First-principles data

ScGaO₃ (space group P6₃cm), hole-type charge carriers / HSE06 with spin–orbit coupling / absolute Seebeck coefficient S(T = 900 K) at doping level N = 1e+18 cm⁻³: 857 μV/K / absolute Seebeck coefficient S(T = 900 K) at doping level N = 1e+19 cm⁻³: 659 μV/K / absolute Seebeck coefficient S(T = 900 K) at doping level N = 1e+20 cm⁻³: 461 μV/K / absolute Seebeck coefficient S(T = 900 K) at doping level N = 1e+21 cm⁻³: 262 μV/K
Y₃Ag₄InS₈ (space group R3̄m) / r2SCAN+rVV10 (remark: without LO-TO splitting) / highest-frequency Γ mode without LO–TO splitting: 299 1/cm
Bi₂Te₅ (space group C2/m) / rVV10 / wavenumber of the lowest-lying optical phonon at the Brillouin zone centre (negative if imaginary): 21.10 1/cm
Ca₄Au₅Ge₃ (space group Cm) / r2SCAN / mean atomic volume: 21 A^3/atom
wurtzite-derived Zn₃MoN₄ / G0W0 from r2SCAN, before the exciton / theoretical QP gap Eg (G₀W₀, no e–h interaction): 3.33 eV
SrMg₂Sb₂ (space group P3̄m1), conduction-band electrons / r2SCAN with spin–orbit coupling / absolute Seebeck coefficient S(T = 600 K) at doping level N = 1e+18 cm⁻³: -604 μV/K / absolute Seebeck coefficient S(T = 600 K) at doping level N = 1e+19 cm⁻³: -406 μV/K / absolute Seebeck coefficient S(T = 600 K) at doping level N = 1e+20 cm⁻³: -216 μV/K / absolute Seebeck coefficient S(T = 600 K) at doping level N = 1e+21 cm⁻³: -66 μV/K
K4RhSbCl12 (space group P4/mmm) / r2SCAN+rVV10 / formation energy: -1.6 eV atom⁻¹
Ru₂ZrSi (space group Fm3̄m), temperature: 300 / r2SCAN / κL along the highest-κ direction at 300 K (r2SCAN, BTE): 16.15 W m⁻¹ K⁻¹ / average lattice thermal conductivity κL at 300 K without isotope scattering (Boltzmann transport equation, r2SCAN): 18.36 W m⁻¹ K⁻¹ / four-phonon scattering fraction for heat-carrying modes at 300 K from the Boltzmann transport equation with r2SCAN: 6.5 % / phonon mean free path at 50% cumulative lattice thermal conductivity at 300 K (BTE, r2SCAN): 21.9 nm / lattice thermal conductivity κa at 300 K from r2SCAN BTE calculations: 16.15 W m⁻¹ K⁻¹ / component of the lattice thermal conductivity tensor along b at 300 K (DFT-r2SCAN, BTE): 16.15 W m⁻¹ K⁻¹
VSn2PtS8 (space group P2/m) / r2SCAN+rVV10 / density of states within about 0.4 eV of the Fermi energy: 0.277 states/eV per atom / spin polarization near the Fermi level: 55.35 % / highest spin moment of any atom: 1.300 Bohr magnetons
cubic V₃Si (110)/rhombohedral RbTmS₂ (101̄1) / r2SCAN+rVV10 / minimum interfacial distance: 2.28 Å / dipole potential step across the interface: 1.88 eV
Zr₂Pd₃Zn (space group P4mm) / r2SCAN / formation energy: -0.7 eV atom⁻¹
NaCd₂GaO₄ (space group I4̄2m) / PBEsol / elastic stiffness c13: 83.07 GPa / elastic stiffness c33: 75.95 GPa / elastic stiffness c44: 42.72 GPa / ν (Hill average): 0.383 / speed of sound (longitudinal, polycrystalline): 4.498 km s⁻¹ / polycrystalline transverse sound velocity: 1.962 km s⁻¹
MgRh₂Sb (space group Fm3̄m) / r2SCAN / magnetization M: 0.2 Bohr magnetons per atom
Zr₄MoPd₃ (space group P4/mmm) / r2SCAN / N_4d(EF) of Zr in states/(eV·Zr atom): 1.12 / N_4d(EF) of Mo in states/(eV·Mo atom): 1.13 / N_4d(EF) of Pd in states/(eV·Pd atom): 0.31
Cu₃Zn₂Al₂ (space group R3̄m) / r2SCAN / bulk modulus B: 119 GPa
SrN (space group C2/m) / r2SCAN / bulk modulus B: 43 GPa
Rb₂PbCl₄F₂ (space group C2/m) / HSE06 / theoretical Eg: 3.1 eV
Mg₂SiGeO₆ (space group P1), neutral magnesium-site vacancy (VMg) (6-fold site), 30-site supercell, all Δμ = 0 relative to the elemental phases / BLYP (remark: doubtful: it includes the strain energy of another functional's geometry) / defect formation enthalpy ΔHf: 5.4 eV
AuSe₂ (space group P2₁/m) / HSE06 / mean atomic volume: 25 A^3/atom
Cu3PO4 (space group P-43m), holes / HSE06 with spin–orbit coupling / absolute Seebeck coefficient S(T = 900 K) at doping level N = 1e+18 cm⁻³: 645 μV/K / absolute Seebeck coefficient S(T = 900 K) at doping level N = 1e+19 cm⁻³: 605 μV/K / absolute Seebeck coefficient S(T = 900 K) at doping level N = 1e+20 cm⁻³: 409 μV/K / absolute Seebeck coefficient S(T = 900 K) at doping level N = 1e+21 cm⁻³: 214 μV/K
V5RhPt4 (space group P4/mmm), (101) surface, 10.6 Å film / SOGGA (remark: doubtful: it includes the strain energy of another functional's geometry) / surface energy γ: 3.1 J/m²
Ni3CoS4 (space group P-43m) / r2SCAN with spin–orbit coupling / nickel orbital moment m_orb for S ∥ a: 0.015 Bohr magnetons / cobalt orbital moment m_orb for S ∥ a: 0.020 Bohr magnetons / sulfur orbital moment m_orb for S ∥ a: 0.002 Bohr magnetons
ErNiSb (space group F4̄3m), in the unit cell of ErNiBi / HSEsol / magnetization M: 1.0 Bohr magnetons per atom
A-site-ordered spinel LiFeCr₄O₈ / r2SCAN+U / energy above the hull (EAH): 0.0 meV per atom / crystallographic density Dx: 4.65 g/cm³